First-principles data

Q: What does r2SCAN give for tetragonal Ca6Al2N (space group I4/mmm)?
A: The NN Ca–N separation is 2.36 Å and the NN Ca–Al separation is 3.50 Å.

Task: estimate the SevenNet-l3i5 (machine-learned potential) result for TiRu5 (space group Amm2).
Answer: average volume per atom 14.2 Å3/atom

Q: What does r2SCAN+rVV10 give for a neutral Si vacancy in Rb2SiS3 (space group C2/m)?
A: The vacancy-induced Δμ_tot is 0.00 μ_B.

Task: estimate the r2SCAN result for rhombohedral Sr3ScIrO6 (space group R-3c).
Answer: largest ωLO among the polar modes 638 cm-1

Task: estimate the r2SCAN+rVV10 result for P63/mmc Zr(0001) on P-3m1 HfTe2(0001).
Answer: separation work 1.55 J/m², shortest interfacial contact distance 2.86 Å and work function of Zr minus that of HfTe2 -0.504 eV

Task: estimate the r2SCAN result for tetragonal TiRh5In4 (space group P4/mmm).
Answer: L* value 74, colour parameter a* 2, yellowness (b*) 2 and chroma in the CIE L*a*b* colour space 3

Q: What does r2SCAN+rVV10 shifted to the HSE06 gap give for K2LiTbCl6 (space group P21/c)?
A: The RI (long-wavelength limit) is 1.68, the ε∞ is 2.84, the index of refraction n for 589 nm light is 1.71, the zero-frequency electronic birefringence Δn(0) is 0.003, the birefringence Δn at 589 nm is 0.004 and the Abbe coefficient is 44.

Q: What does PBEsol+D3 give for rhombohedral ZnIn2SnO6 (space group R3)?
A: The elastic stiffness coefficient c13 is 104.0 GPa, the elastic stiffness coefficient c33 is 205.3 GPa, the elastic stiffness coefficient c44 is 54.70 GPa, the νH is 0.332, the longitudinal wave speed cL in a polycrystal is 5.892 km/s and the transverse acoustic velocity vT in polycrystalline form is 2.958 km/s.

Task: estimate the r2SCAN result for rhombohedral Ce5Cm3N8 (space group R-3m).
Answer: occupation number n_5f per Cm atom 7.1, Cm 5f band centre vs. EF (occupied states) -2.99 eV, N 2p PDOS per atom integrated over occupied states 3.9 and mean energy of the filled nitrogen 2p states measured from the Fermi level -2.94 eV

Task: estimate the r2SCAN result for monoclinic Mg6SeSTe4 (space group Cm).
Answer: ΔHf -1.20 eV atom⁻¹

Task: estimate the r2SCAN+rVV10 result for orthorhombic SrLaAgSe3 (space group Pnma) (at 300 kelvin).
Answer: phonon thermal conductivity in the a direction inside one 100 nm grain 0.84 W/(m K), intragranular κ_lat along the b axis (grain size 100 nm) 1.4 W/(m K) and single-grain lattice thermal conductivity κl (c axis, 100 nm grain) 0.60 W/(m K)

Task: estimate the r2SCAN result for orthorhombic YbRhAl (space group Pnma).
Answer: L* value 79, colour parameter a* -1, yellowness (b*) 1 and chroma in the CIE L*a*b* colour space 1

Task: estimate the r2SCAN+rVV10 result for SrPd5(10-10) on a BaMoO4(001) substrate.
Answer: shortest interfacial contact distance 2.50 Å and dipole potential step across the interface 0.0718 eV

Task: estimate the Boltzmann equation in the hybrid HSE06 result for NiVO4 (space group C2/m) (temperature: 300).
Answer: HSE06-BTE average phonon linewidth normalized by frequency at 300 K 1.50 % and off-diagonal share of the lattice thermal conductivity at 300 K in an HSE06 BTE calculation 3.00 %

Q: What does r2SCAN with HSE06 band edges give for the N_O defect in orthorhombic Ca2VO4Cl (space group Pbcm) (lattice site 8e (0.46, 0.23, 0.62), growth environment where the defect forms most readily)?
A: The ΔEf(q = +3) with the Fermi energy at the VBM is -0.18 eV, the ΔEf(q = +2) with the Fermi energy at the VBM is 0.20 eV, the ΔEf(q = +1) with the Fermi energy at the VBM is 0.98 eV, the ΔEf(q = 0) with the Fermi energy at the VBM is 2.73 eV and the ΔEf(q = -1) with the Fermi energy at the VBM is 4.61 eV.

Q: What does HSE06 give for Cu4SSeTe2 (space group P3m1) (+3% biaxial strain in the (10-10) plane, other dimensions held)?
A: The calculated band-gap energy is 0.00 eV.

Task: estimate the r2SCAN result for the 193Ir Mössbauer spectrum of tetragonal Y2Ir4AlSn3 (space group P-4m2).
Answer: average isomer shift relative to Ir metal -0.08 mm/s

Task: estimate the r2SCAN+rVV10 result for SrZnO2(001) on a hexagonal BN(0001) substrate.
Answer: separation work 0.607 J/m², shortest interfacial contact distance 1.56 Å and dipole potential step across the interface -0.495 eV

Q: What does r2SCAN give for tetragonal Rh2PtIn (space group I4/mmm)?
A: The ΔHf is -0.25 eV atom⁻¹.

Task: estimate the LDA result for monoclinic Li3SbSe3S (space group Cm).
Answer: ΔHf -0.79 eV atom⁻¹

Q: What does r2SCAN+U give for K2U(BO3)2 (space group R-3m)?
A: The K 3p PDOS per atom integrated over occupied states is 6.0, the mean energy of the filled potassium 3p states measured from the valence band edge is -14.02 eV, the U 6d PDOS per atom integrated over occupied states is 1.5, the mean energy of the filled uranium 6d states measured from the valence band edge is -5.46 eV, the U 5f PDOS per atom integrated over occupied states is 2.7 and the mean energy of the filled uranium 5f states measured from the valence band edge is -1.19 eV.

Task: estimate the r2SCAN+SOC result for holes in BaSrF4 (space group I41/amd) (remark: The holes are so heavy that they may hop rather than move in bands, which the calculation assumes).
Answer: peak relaxation-time-normalized power factor at 300 K 20 ×10¹⁰ W/(m K² s), peak relaxation-time-normalized power factor at 600 K 18 ×10¹⁰ W/(m K² s) and peak relaxation-time-normalized power factor at 900 K 17 ×10¹⁰ W/(m K² s)

Task: estimate the PET-OMAD-S (machine-learned potential) result for rhombohedral ordered Sc0.5In0.5N (space group R-3m) ((0001) plane strained biaxially by +1.6%).
Answer: E(ε) − E(0) 7.567 meV/atom and ⟨σ∥⟩ (tension positive) 6.298 GPa

Task: estimate the r2SCAN result for orthorhombic La4Cu3Zn (space group Pmm2).
Answer: nearest-neighbour spacing d(Cu–Cu) 2.48 Å, NN Cu–Zn separation 2.50 Å and NN La–Cu separation 2.85 Å

Q: What does r2SCAN give for Ba2Au5In3 (space group P-4m2)?
A: The average Bader volume per Ba atom is 27.1 Å^3, the average Bader volume per Au atom is 26.2 Å^3 and the average Bader volume per In atom is 25.5 Å^3.

Q: What does PBEsol+DMFT at 600 K with a fixed double counting give for FeRuSi (space group Pnma) (double counting: fixed, bands: pbesol, kelvin: 600)?
A: The magnetic-ion share of the DMFT DOS at the gap edge where that share is smaller (0 if gapless or if a wide band sets the gap) is 0.00 %.

Task: estimate the r2SCAN result for monoclinic Ba8PdAg2Au (space group P2/m).
Answer: average Bader volume per Ba atom 46.3 Å^3, average Bader volume per Pd atom 50.8 Å^3, average Bader volume per Ag atom 57.7 Å^3 and average Bader volume per Au atom 56.9 Å^3

Q: What does r2SCAN+rVV10 shifted to the HSE06 gap give for monoclinic C6H15CdN9O3 (space group Cc)?
A: The RI (long-wavelength limit) is 1.65, the ε∞ is 2.74, the index of refraction n for 589 nm light is 1.67, the zero-frequency electronic birefringence Δn(0) is 0.137, the birefringence Δn at 589 nm is 0.145 and the Abbe coefficient is 52.

Task: estimate the PBE0 result for monoclinic Al6C3TeS2 (space group C2) (remark: doubtful).
Answer: calculated band-gap energy 1.28 eV

Q: What does HSE06 give for the (110) surface plane of orthorhombic SrAlO(BO3) (space group Pccn) (O-terminated, with O beneath, from the bulk band edges)?
A: The surface electron affinity is 2.20 eV.

Task: estimate the PBEsol result for L21 Rh2MnSn.
Answer: ħω_p (majority spin) 4.1 eV, Fermi-level DOS of majority-spin electrons 0.31 per eV per atom, λep for majority-spin carriers 0.35, spin-resolved λtr for the majority channel 0.31, ωp for minority-spin electrons 1.9 eV and N(EF) for minority spin 0.22 per eV per atom

Q: What does r2SCAN+rVV10 give for P-6m2 ZrTe(11-20) on Fm-3m Cu(111)?
A: The separation work is 2.04 J/m², the shortest interfacial contact distance is 2.59 Å and the work function of ZrTe minus that of Cu is -1.20 eV.